Calculated properties

| formula | space group | case | method | remark | result |
|---|---|---|---|---|---|
| CdS(110) (F-43m) grown on ZnSiAs2(101) (I-42d) | - | - | r2SCAN+rVV10 with HSE06 band edges | - | valence band offset Ev(film) − Ev(substrate) -1.25 eV; conduction band offset Ec(film) − Ec(substrate) -0.83 eV |
| BaTi2As2O | P4/mmm | - | r2SCAN | - | bulk modulus K 80 GPa |
| SrMoO4(101) (I41/a)/Ge(111) (Fd-3m) junction, coincidence cell 3 | - | - | r2SCAN+rVV10 | - | work per unit area to separate the interface into two free surfaces 0.533 J/m^2; shortest nearest-neighbour distance across the interface 2.00 Å; interfacial dipole -2.22 eV |
| CoIrCuSi (cobalt iridium copper silicide) | F-43m | - | r2SCAN | - | imaginary dielectric function ε2 (interband only) at 3 eV 10; imaginary dielectric function ε2 (interband only) at 5 eV 8.2 |
| Cu5Zn4Te3O18 | C2/c | - | r2SCAN | - | density of states effective mass for electrons 13 mₑ; electron effective density of states (Nc) at 300 K 1.2e+21 cm^-3; energy distance to the next-lowest conduction band with the same spin orientation 0.00 eV; mh* 11 mₑ; mdh* 9.1 mₑ; valence band effective density of states Nv at 300 K 6.9e+20 cm^-3 |
| NaCrTiS4 | Cm | - | r2SCAN | - | density of states effective mass for electrons 4.8 mₑ; electron effective density of states (Nc) at 300 K 2.6e+20 cm^-3; energy distance to the next-lowest conduction band with the same spin orientation 0.02 eV; mh* 0.77 mₑ; mdh* 1.7 mₑ; valence band effective density of states Nv at 300 K 5.8e+19 cm^-3 |
| Sr2NH | R-3m | - | r2SCAN | without LO-TO splitting | highest-frequency Γ mode without LO–TO splitting 713 cm^-1 |
| TiNiAl6 | C2/m | (010) surface, 9.8 Å film | PBEsol | - | average nearest-neighbour interatomic distance 2.587 Å; height difference between the highest and lowest nuclei in the film 8.444 Å; shortest nearest-neighbor distance 2.366 Å |
| SrB2F8 | C2/m | Si-on-B substitution, on 1 of 8 sublattice sites | LDA | - | calculated largest gap near EF 4.788 eV; calculated energy gap between occupied and unoccupied states 1.068 eV |
| AgCuAl intermetallic | Imma | - | WC | doubtful: it includes the strain energy of another functional's geometry | formation enthalpy -0.13 eV per atom |
| Al2In2N2PAs | Pmm2 | - | TM | - | average DOS within approximately ±0.2 eV of the Fermi level 0.243 states/eV per atom |
| K2NaVBr6 | Fm-3m | - | r2SCAN+U+rVV10 | - | average volume per atom 30.2 Å³ per atom |